r2SCAN+U, quasi-harmonic to first order, at constant pressure, with the electrons' part, if any run on CuCr2O4 in I41/amd finished: isobaric heat capacity Cp at room temperature from r2SCAN with a Hubbard U correction = 130.9 J/(mol K) [experimental value: heat capacity 148.08 J/(mol K) (298 K)]
PBEsol+DMFT run on Co3Al in P-6m2 finished: Sommerfeld coefficient γ = 47.12 mJ/(mol K²)
r2SCAN+rVV10 run on amorphous Si47N43O10 at 2.589 g/cm³ (remark: a learned potential made the glass) finished: S_vib(300 K) = 1.41 k_B per atom, zero-point energy = 101 meV atom⁻¹
PBEsol+DMFT run on YCoSi2 in Cmcm finished: Sommerfeld coefficient γ = 5.144 mJ/(mol K²)
PBEsol+DMFT run on CoCuAl2 in I4/mmm finished: Sommerfeld coefficient γ = 6.284 mJ/(mol K²)
r²SCAN run on Fe4AlGe in C2/m finished: convex hull distance ΔE_hull = 39 meV atom⁻¹, atomization energy per atom = 4.46 eV/atom, N(EF) = 0.42 per eV per atom, γ_bare = 5.94 mJ/(mol K²), calculated density = 7.20 g/cm3
r²SCAN run on RhAu4Zn5 in P4/mmm finished: convex hull distance ΔE_hull = 21 meV atom⁻¹, atomization energy per atom = 2.93 eV/atom, N(EF) = 0.25 per eV per atom, γ_bare = 5.9 mJ/(mol K²), calculated density = 13.36 g/cm3, ΔHf (incl. SOC) = -0.286 eV/atom
r²SCAN run on ScTaRu2 in P4/mmm finished: convex hull distance ΔE_hull = 20 meV atom⁻¹, atomization energy per atom = 6.80 eV/atom, N(EF) = 0.19 per eV per atom, γ_bare = 1.80 mJ/(mol K²), calculated density = 11.2 g/cm3, ΔHf (incl. SOC) = -0.665 eV/atom
r²SCAN run on C14 FeBe2 in P63/mmc finished: heat capacity at constant volume (50 K) = 2.1 J/(mol K), heat capacity at constant volume (100 K) = 13.5 J/(mol K), heat capacity at constant volume (200 K) = 36.9 J/(mol K), heat capacity at constant volume (298 K) = 51.3 J/(mol K), heat capacity at constant volume (600 K) = 67.2 J/(mol K), heat capacity at constant volume (1000 K) = 72.0 J/(mol K)
r²SCAN run on Y2ScRhGa3Si2 in Amm2 finished: convex hull distance ΔE_hull = 72 meV atom⁻¹, atomization energy per atom = 4.79 eV/atom, N(EF) = 0.24 per eV per atom, γ_bare = 5.13 mJ/(mol K²), calculated density = 5.96 g/cm3
r²SCAN run on Ni3In7 with gold occupying 1 out of 6 nickel sites and bismuth occupying 3 out of 14 indium sites (remark: it fails the test of stability) finished: relative formation volume ΔVf/V_elements = -10.1 %, formation enthalpy = -0.0824 eV/atom, E(compound) − E(competing phases) = 0.10 eV/atom
PBEsol+DMFT run on ordered W0.5Mo0.5SiC2 in P3m1, -1% uniaxial strain along [0001] finished: Sommerfeld coefficient γ = 5.020 mJ/(mol K²)
PBEsol+DMFT run on D022 VPt3, -2% uniaxial strain along [001] finished: Sommerfeld coefficient γ = 15.240 mJ/(mol K²)
r²SCAN run on La12Ni6Ga in Im-3 finished: convex hull distance ΔE_hull = 0.0 meV atom⁻¹, atomization energy per atom = 4.37 eV/atom, N(EF) = 0.96 per eV per atom, γ_bare = 42.8 mJ/(mol K²), calculated density = 6.62 g/cm3
PBEsol run on HfSnO4 in Pmn21 finished: lowest zone-center optical phonon frequency (negative if imaginary) = 87.71 cm^-1, average linear thermal expansion coefficient at room temperature = 8.577 ×10⁻⁶ K⁻¹, overall Grueneisen parameter (T = 300 K) = 1.645, constant-pressure heat capacity at room temperature = 114.72 J/(mol K), standard entropy at 298.15 K = 111.54 J/(mol K)
PBEsol+DMFT run on Sr2Fe4GeP3 in Amm2 finished: Sommerfeld coefficient γ = 17.60 mJ/(mol K²)
r²SCAN run on LaYZn2Ge2 in P63/mmc finished: convex hull distance ΔE_hull = 0.0 meV atom⁻¹, atomization energy per atom = 3.93 eV/atom, N(EF) = 0.17 per eV per atom, γ_bare = 2.46 mJ/(mol K²), calculated density = 6.46 g/cm3
r²SCAN run on MgAu6 in P4/mmm finished: convex hull distance ΔE_hull = 65 meV atom⁻¹, atomization energy per atom = 3.35 eV/atom, N(EF) = 0.28 per eV per atom, γ_bare = 4.55 mJ/(mol K²), calculated density = 15.25 g/cm3, ΔHf (incl. SOC) = -0.178 eV/atom
r²SCAN run on La2Ag15In2 in R-3m finished: convex hull distance ΔE_hull = 53 meV atom⁻¹, atomization energy per atom = 3.06 eV/atom, N(EF) = 0.52 per eV per atom, γ_bare = 23.4 mJ/(mol K²), calculated density = 9.16 g/cm3
r²SCAN run on La2WC2 in P42/mnm finished: convex hull distance ΔE_hull = 0.0 meV atom⁻¹, atomization energy per atom = 6.48 eV/atom, N(EF) = 0.60 per eV per atom, γ_bare = 7.05 mJ/(mol K²), calculated density = 8.87 g/cm3, ΔHf (incl. SOC) = -0.266 eV/atom
PBEsol+DMFT run on Co2Ag2Ru in I4mm finished: Sommerfeld coefficient γ = 56.95 mJ/(mol K²)
PET-MAD, harmonic, on a structure that the potential relaxed and DFT didn't run on CaMgRh2O5 in P2/m finished: ω_upper/ω_lower of the lowest phonon gap (MLIP, 1 if none) = 1, ZPE (MLIP) = 70.1 meV atom⁻¹, harmonic lattice entropy at 298 K from ML force field phonons = 144.0 J/(mol K)
PBEsol+DMFT run on Co3Cu5 in P4/mmm finished: Sommerfeld coefficient γ = 91.36 mJ/(mol K²)
PBEsol run on A15 Nb3Te finished: lowest zone-center optical phonon frequency (negative if imaginary) = 116.4 cm^-1, average linear thermal expansion coefficient at room temperature = 7.728 ×10⁻⁶ K⁻¹, overall Grueneisen parameter (T = 300 K) = 1.937, constant-pressure heat capacity at room temperature = 96.84 J/(mol K), standard entropy at 298.15 K = 128.20 J/(mol K)
r²SCAN run on CaCo3Si2 in Imma finished: convex hull distance ΔE_hull = 52 meV atom⁻¹, atomization energy per atom = 4.67 eV/atom, N(EF) = 0.42 per eV per atom, γ_bare = 5.88 mJ/(mol K²), calculated density = 5.57 g/cm3
r²SCAN run on Mo2Co6P3 in Pmmn finished: convex hull distance ΔE_hull = 94 meV atom⁻¹, atomization energy per atom = 4.86 eV/atom, N(EF) = 0.70 per eV per atom, γ_bare = 18.0 mJ/(mol K²), calculated density = 8.42 g/cm3
r²SCAN run on CeCuAsH in P-3m1 finished: convex hull distance ΔE_hull = 0.0 meV atom⁻¹, atomization energy per atom = 4.20 eV/atom, N(EF) = 0.13 per eV per atom, γ_bare = 1.20 mJ/(mol K²), calculated density = 7.11 g/cm3
r²SCAN run on BaIrP in Cmce finished: convex hull distance ΔE_hull = 0.0 meV atom⁻¹, atomization energy per atom = 5.29 eV/atom, N(EF) = 0.34 per eV per atom, γ_bare = 2.43 mJ/(mol K²), calculated density = 8.05 g/cm3, ΔHf (incl. SOC) = -1.101 eV/atom
r²SCAN run on V4NiAuC2 in P-6m2 finished: convex hull distance ΔE_hull = 83 meV atom⁻¹, atomization energy per atom = 5.63 eV/atom, N(EF) = 0.61 per eV per atom, γ_bare = 11.52 mJ/(mol K²), calculated density = 8.66 g/cm3, ΔHf (incl. SOC) = -0.390 eV/atom
PBEsol+DMFT run on VRu2TiN4 in P3m1 finished: Sommerfeld coefficient γ = 9.144 mJ/(mol K²)
PBEsol+DMFT run on RuNi in P4/nmm finished: Sommerfeld coefficient γ = 8.140 mJ/(mol K²)
PBEsol+DMFT run on Pd5AgSe in P4/mmm finished: Sommerfeld coefficient γ = 7.952 mJ/(mol K²)